- ordered Rb0.5Li0.5AgBr2 in I222: r2SCAN r2SCAN gap without the coupling 1.80 eV